Computed values

| compound | symmetry | system | theory | surface energy [J/m²] |
|---|---|---|---|---|
| orthorhombic Al6Cu5Ni(010) surface | Cmmm, orthorhombic | 18.5 Å slab | GGA-PBEsol | 1.01 |